First-principles data

According to r2SCAN, Hf2AuC (space group P63/mmc, No. 194) has a CIE L* of 71, an a* (CIELAB colour) of 12, a CIELAB b* (+ yellow, − blue) of 3 and a chroma C* of 12.
According to r2SCAN+rVV10 with HSE06 band edges, a mercury-on-germanium antisite in Hg2GeO4 (space group Fddd, No. 70) (remark: further charges may be stable) has a charge-state transition level (2−/1−) referenced to the VBM of 1.84 eV and a charge-state transition level (2−/1−) under the CBM of 0.45 eV.
At the r2SCAN level, Mn2Au (space group I4/mmm, No. 139) shows a u_rms,∥c(Mn, 298 K) of 0.074 Å, an rms thermal displacement of Mn atoms normal to the c axis at 298 K of 0.086 Å, a u_rms,∥c(Au, 298 K) of 0.074 Å and an rms thermal displacement of Au atoms normal to the c axis at 298 K of 0.087 Å.
According to GAM, La2NiGaO6 (space group C2/m, No. 12) (spins alternating (001) planes) has a largest single-site spin moment (m_max) of 0.729 μ_B.
At the r2SCAN level, Yb2Te4SO14 (space group P-1) shows an average Bader volume per Yb atom of 12.1 Å^3, an average Bader volume per Te atom of 18.2 Å^3, an average Bader volume per S atom of 3.5 Å^3 and an average Bader volume per O atom of 14.1 Å^3.
According to r2SCAN+rVV10, a (2 1 0)-oriented YIn11N12 surface (space group Pmc21, No. 26) has a surface formation energy of 1.69 J m⁻².
At the r2SCAN+rVV10 level, 1T-IrTe2 (no spin) shows a mass density of 10.17 g/cm3, an atomization energy per atom of 4.51 eV per atom and a density of states at the Fermi energy of 0.566 per eV per atom. Measurements on IrTe2 (P-3m1) find a density of 10.3 g/cm³ (X-ray density).
At the r2SCAN level, EuPt2InSi (space group P4/nmm, No. 129) shows a Drude plasma frequency of 3.94 eV, an rms electron group velocity at EF of 4.06 ×10⁵ m/s, a ρ0λ product of 13.7 ×10⁻¹⁶ Ω m², a smallest principal plasma frequency of 3.17 eV, a largest intraband plasma frequency of 4.27 eV and a product of bulk resistivity and mean free path (ρ0λ) along the optimal axis of 11.7 ×10⁻¹⁶ Ω m².
According to HSE06, CuSiP (space group R3m, No. 160) has a net spin moment of 0.00 μB/atom.
According to r2SCAN, TmVO4 (space group I41/amd, No. 141) (remark: 4f levels left out) has an energy above the hull (EAH) of 0.0 meV per atom and a mass density of 6.15 g/cm3.
According to PBEsol, Ta5W4 (space group P-3m1, No. 164) has an E_form of -0.09 eV per atom.
At the r2SCAN level, B6P2AsSb3 (space group P3m1, No. 156) (-2.4% biaxial strain in the (10-10) plane, other dimensions held) shows a mean nearest-neighbor separation of 2.045 Å, a shortest bond length from B to its first coordination sphere of 1.920 Å and a longest B–neighbour distance in the first coordination sphere of 2.244 Å.